Calculated properties

| Compound | Symmetry | Method | Result |
|---|---|---|---|
| Cd6SSeTe4 | P3m1, no. 156 | DFT (PBEsol) | conventional cell volume 379.2 Å³; number of atoms in the cell 12 |
| Al2CTe | I-42d | DFT (PBEsol) | conventional cell volume 295.8 Å³; number of formula units Z 4; volume per atom 18.49 Å³ |
| HfSiO4 | F-43m, no. 216 | DFT (r2SCAN) | conventional cell volume (Z = 4) 550.8 Å³; volume per atom 22.95 Å³ |
| HfCl2Br2 | P2/c, no. 13 | HSE06+D3(BJ) | conventional cell volume 289.0 Å³; number of atoms in the cell 10; volume per atom 28.90 Å³ |
| Ta5C4N | P6_3/mmc, no. 194 | DFT (r2SCAN) | conventional cell volume 222.0 Å³; number of formula units Z 2 |
| KInAs4 | Pnma | DFT (r2SCAN) | conventional cell volume 673.9 Å³; number of atoms in the cell 24 |
| ordered ZnSe0.5Te0.5 | R3m, no. 160 | DFT (PBEsol) | conventional cell volume (hexagonal axes) 301.8 Å³; number of atoms in the cell 12 |
| LuCuCoP2 | I-4m2, no. 119 | DFT (r2SCAN) | conventional cell volume (Z = 2) 136.9 Å³ |
| GeSe | Cmcm, no. 63 | rev-vdW-DF2 | conventional cell volume (8 atoms) 183.8 Å³; volume per atom 22.97 Å³ |
| WRh2Cu | I4/mmm, no. 139 | DFT (r2SCAN) | conventional cell volume 109.1 Å³; number of formula units Z 2 |
| V7Cu | I4/mmm, no. 139 | MACE-MPA-0 (machine-learned potential) | conventional cell volume 209.7 Å³; number of formula units Z 2; volume per atom 13.10 Å³ |
| ε-CoSi | - | PET-MAD-S 1.6 (machine-learned potential) | conventional cell volume (8 atoms) 83.92 Å³; volume per atom 10.49 Å³ |